r²SCAN+D3(BJ) gives Ti₂HfS₄Se₂ (space group Cm) a mean atomic volume of 21.1 Å³ per atom.
r²SCAN+rVV10 gives Bi₂SbS₄I (space group C2/m) an energy above the convex hull of 47 meV per atom, a cohesive energy (E_coh) of 3.09 eV/atom, a calculated density of 6.24 g/cm^3 and a ΔH_f (incl. SOC) of -0.303 eV/atom.
r²SCAN gives Ti₂Ni₃ (space group I4/mmm) a mean density of states in a window of roughly ±0.4 eV centred on E_F of 0.709 states/eV per atom.
r²SCAN predicts that Ba2LaAg5S6 (space group C2/m) (at 300 K) has a cubic anharmonic force as a percentage of the harmonic force at classical thermal displacements of 25, a four-phonon percentage of the total scattering rate of heat-carrying phonons of 20 and a coherences' conductivity κ_C as a percentage of total lattice thermal conductivity of 29.
r²SCAN+rVV10 predicts that CaAs₂O₆ (space group P3̄1m) (temperature: 300) has a LTC in the direction of easiest heat flow at 300 K from the phonon Boltzmann equation at the r2SCAN level of 23.18 W/(m K), an average lattice thermal conductivity κ_L at 300 K without isotope scattering (Boltzmann transport equation, r2SCAN) of 18.56 W/(m K), a four-phonon contribution to the total scattering rate of heat-carrying phonons at 300 K (BTE, r2SCAN) of 2.9 %, a Λ at κ_cum/κ_L = 0.5 (r2SCAN phonon BTE, 300 K) of 38.1 nm, a r2SCAN phonon thermal conductivity in the a direction at 300 K from Boltzmann transport theory of 23.18 W/(m K) and a κ_L along b at 300 K (r2SCAN, phonon BTE) of 23.18 W/(m K).
r²SCAN predicts that PtScTaO6 (space group P42nm) has a cohesive energy with SOC of 6.23 eV/atom.
r²SCAN+D4 predicts that CsNaInBi (space group R3m) has a CBM effective mass of 0.35 m_e.
r²SCAN predicts that BaAg₆Au₆ (space group Immm) has a ħω_p (intraband, unscreened) of 5.15 eV, a lowest of the three principal unscreened plasma energies of 4.90 eV, a plasmonic figure of merit −ε′/ε″ at 633 nm of 1.3, a solar absorptance of an opaque sample of 28 %, a visible transmittance T_vis at a film thickness of 10 nm of 42 % and a hyperbolic window width of 0.00 eV.
r²SCAN predicts that Os₂Sb₂TeS (space group P1̄) (ε_[010] = -3.6%, uniaxial) has a computed E_g of 0.82 eV.
r²SCAN predicts that Ti₂Pt₉Ga (space group P4/mmm) has a bulk modulus B_0 of 250 GPa.
r²SCAN+rVV10 shifted to the HSE06 gap predicts that K₂Cu₂NpTe₄ (space group C2/m) has a computed absorption onset energy minus bandgap of 0.19 eV.
r²SCAN+rVV10 predicts that CdUO2(TeO3)2 (space group C2/m) has an electric field gradient V_zz at Cd of 12.9 ×10²¹ V/m², an asymmetry parameter of the electric field gradient at Cd of 0.96, an electric field gradient V_zz at U of 93.2 ×10²¹ V/m², an asymmetry parameter of the electric field gradient at U of 0.41, an electric field gradient V_zz at Te of -48.9 ×10²¹ V/m² and an asymmetry parameter of the electric field gradient at Te of 0.17.
r²SCAN gives ZnGa4Al (space group C2/c) an Im ε_inter at ħω = 3 eV of 8.3 and an Im ε_inter at ħω = 5 eV of 1.7.
r²SCAN gives BaHfGe₂O₇ (space group C2) a ⟨q_Bader⟩(Ba) of 1.63 e, a ⟨q_Bader⟩(Hf) of 2.78 e, a ⟨q_Bader⟩(Ge) of 2.48 e and a ⟨q_Bader⟩(O) of -1.34 e.
MACE-MPA-0 (machine-learned potential) gives Mn5Al3 (space group Im-3m) an isotropic shear modulus μ (Hill approximation) of 66.22 GPa, a Young's modulus (Voigt–Reuss–Hill average) of 164.9 GPa, a C11 of 141.3 GPa, a C12 of 90.89 GPa, a C44 of 123.5 GPa and a Poisson's ratio ν_H in the Hill approximation of 0.245.
r²SCAN predicts that Ca4CuAu3 (space group Pmm2) has a hyperbolic window width of 0.00 eV and an avg. Im ε_inter for λ from 800 to 2500 nm of 26.